DFT results

r²SCAN predicts that orthorhombic intermetallic Fe2Pd4Pt [Immm] has a states at Fermi level with spin-orbit coupling of 0.65 per eV per atom.
r²SCAN predicts that tetragonal intermetallic Hf4RuCu [P4/mmm] has a states at Fermi level with spin-orbit coupling of 0.66 per eV per atom and a cohesive energy with spin-orbit coupling of 6.00 eV/atom.
r2SCAN+rVV10 gives monoclinic thulium yttrium indium telluride Tm2YIn3Te6 [C2/m] a states at Fermi level with spin-orbit coupling of 0.013 per eV per atom.
r²SCAN gives tetragonal intermetallic BaYTl2 [P4/mmm] a states at Fermi level with spin-orbit coupling of 0.64 per eV per atom.
r²SCAN predicts that hexagonal intermetallic Y3RhIn3Sn2 [P-62m] has a states at Fermi level with spin-orbit coupling of 0.27 per eV per atom.
r²SCAN gives hexagonal intermetallic Ca2Au3Ga6 [P-62m] a states at Fermi level with spin-orbit coupling of 0.33 per eV per atom.
r²SCAN gives tetragonal intermetallic Ti5AuIn2 [I4/mmm] a states at Fermi level with spin-orbit coupling of 0.74 per eV per atom.
r²SCAN gives Au4ZnIn2Sn3 [P3m1] a states at Fermi level with spin-orbit coupling of 0.34 per eV per atom.
r²SCAN gives orthorhombic tungsten molybdenum nickel boride WMoNiB2 [Imm2] a states at Fermi level with spin-orbit coupling of 0.29 per eV per atom.
r²SCAN predicts that HfGa2 [Cmmm] has a states at Fermi level with spin-orbit coupling of 0.28 per eV per atom.
r²SCAN predicts that tetragonal intermetallic Co3Pt12Zn [P4/mmm] has a states at Fermi level with spin-orbit coupling of 0.81 per eV per atom and a cohesive energy with spin-orbit coupling of 5.00 eV/atom.
r2SCAN+rVV10 predicts that monoclinic Bi2Y6As3Te [C2/m] has a states at Fermi level with spin-orbit coupling of 0.21 per eV per atom.
r²SCAN predicts that Hf2TiNi3PdAs4 [Pm] has a states at Fermi level with spin-orbit coupling of 0.16 per eV per atom.
r²SCAN gives tetragonal intermetallic Hf3Ir2Zn [P4/mmm] a states at Fermi level with spin-orbit coupling of 0.57 per eV per atom and a cohesive energy with spin-orbit coupling of 6.12 eV/atom.
r²SCAN predicts that monoclinic intermetallic AuZnGa2 [P21/m] has a states at Fermi level with spin-orbit coupling of 0.25 per eV per atom.
r²SCAN gives rhombohedral intermetallic LaRhIr2 [R-3m] a states at Fermi level with spin-orbit coupling of 0.82 per eV per atom and a cohesive energy with spin-orbit coupling of 6.08 eV/atom.
r²SCAN gives tetragonal intermetallic TaFe2Pt9 [P4/mmm] a states at Fermi level with spin-orbit coupling of 0.48 per eV per atom and a cohesive energy with spin-orbit coupling of 5.70 eV/atom.
r²SCAN gives tetragonal barium iridium silicide BaIr2Si2 [I4/mmm] a states at Fermi level with spin-orbit coupling of 0.21 per eV per atom.
r²SCAN gives tetragonal barium iridium platinum germanide Ba2IrPt3Ge4 [P-4m2] a states at Fermi level with spin-orbit coupling of 0.52 per eV per atom.
r²SCAN predicts that ScHfNi [Pnma] has a states at Fermi level with spin-orbit coupling of 0.60 per eV per atom and a cohesive energy with spin-orbit coupling of 5.24 eV/atom.
r2SCAN+rVV10 predicts that zinc-blende indium monobismuthide has a states at Fermi level with spin-orbit coupling of 0.08 per eV per atom.
r²SCAN gives Y2RhIr4B4 [Fmmm] a states at Fermi level with spin-orbit coupling of 0.31 per eV per atom and a cohesive energy with spin-orbit coupling of 6.60 eV/atom.
r2SCAN+rVV10 gives triclinic KH2TeCl8 [P-1] a states at Fermi level with spin-orbit coupling of 0.26 per eV per atom.
r²SCAN gives orthorhombic intermetallic Fe4NiPt [Pmmm] a states at Fermi level with spin-orbit coupling of 0.58 per eV per atom and a cohesive energy with spin-orbit coupling of 4.80 eV/atom.
r²SCAN gives cubic intermetallic PdPtAuSn [F-43m] a states at Fermi level with spin-orbit coupling of 0.38 per eV per atom.
r²SCAN gives monoclinic hafnium titanium nickel arsenide Hf2TiNi4As4 [Pm] a states at Fermi level with spin-orbit coupling of 0.19 per eV per atom.
r2SCAN+rVV10 predicts that orthorhombic intermetallic SnBi3 [Pmm2] has a states at Fermi level with spin-orbit coupling of 0.55 per eV per atom.
r2SCAN+rVV10 predicts that tetragonal AcSbOSe2 [P4/nmm] has a states at Fermi level with spin-orbit coupling of 0.00 per eV per atom.
r²SCAN predicts that monoclinic intermetallic Pd2Au4Bi3 [C2/m] has a states at Fermi level with spin-orbit coupling of 0.36 per eV per atom.
r²SCAN gives HfZr3 [Pmmn] a states at Fermi level with spin-orbit coupling of 0.74 per eV per atom and a cohesive energy with spin-orbit coupling of 5.69 eV/atom.
r²SCAN gives tetragonal intermetallic YPt3Sn [I4mm] a states at Fermi level with spin-orbit coupling of 0.49 per eV per atom.
r²SCAN gives ZrTa2Pd9 [I4/mmm] a states at Fermi level with spin-orbit coupling of 0.32 per eV per atom.